Simulation summary

Formula, Space group, System, Theory, Eb of one added N atom [eV], Excess volume of the cell with one added N atom over the pristine cell [Å3], Difference in total cell magnetic moment (with minus without one interstitial N atom) [μB]
Ta2Nb3C4, "C2/m, #12", N in an interstitial position (N_i), r2SCAN, 1.67, 1.7, 0.00
TiVCu, "P4/nmm, #129", N in an interstitial position (N_i), r2SCAN, 3.37, 4.2, 0.00